At the DFT (PBEsol) level, CsKPdC2 in P3m1 shows a unit cell volume of 131.0 Å³ and a number of atoms in the cell of 5.
At the DFT (PBEsol) level, triclinic ordered Zr0.5Ti0.5S2 in #2 shows a cell volume of 221.9 Å³ and a number of atoms in the cell of 12.